| Formula | Space group | Theory | Result |
|---|---|---|---|
| GeSiCSn | R3m | PET-OMAD-S (machine-learned potential) | volume of the unit cell (hexagonal axes, Z = 6) 426.3 Å³ |
| Ti2NbMo3 | Imma | DFT-r2SCAN | cell volume V 385.0 Å³; number of atoms in the cell 24 |
| Cs2Tb2NpSe6 | C2/m | r²SCAN+rVV10 | cell volume 761.9 Å³; number of atoms in the cell 22 |
| MgCd3SeTe2S | Pm | DFT-PBEsol | unit cell volume 237.9 Å³; number of formula units Z 1 |
| Hf5As4 | I4/m | DFT-r2SCAN | unit cell volume (Z = 2) 370.8 Å³ |
| Nb2MoCo6Al3 | P4/mmm | MACE-MPA-0 (machine-learned potential) | cell volume 153.1 Å³; number of formula units Z 1 |
| SnTeSe | P-3m1 | rev-vdW-DF2 | unit cell volume (Z = 4) 335.8 Å³; volume per atom 27.98 Å³ |
| ScTaW2C4 | R-3m | DFT-r2SCAN | unit cell volume (hexagonal axes) 262.1 Å³; number of atoms in the cell 24 |
| Rb2LiYbF6 | Fm-3m | DFT-r2SCAN | unit cell volume (40 atoms) 609.2 Å³ |
| alpha-SnCN2H5I3 | Amm2 | SevenNet-l3i5 (machine-learned potential) | unit-cell volume (Z = 2) 525.0 Å³ |
| Hf5C4N | R-3m | SevenNet-0 (machine-learned potential) | unit cell volume (hexagonal axes, 30 atoms) 371.7 Å³ |
| Mo4SSe5Te2 | Pm | rVV10 | conventional cell volume 266.4 Å³; number of formula units Z 1 |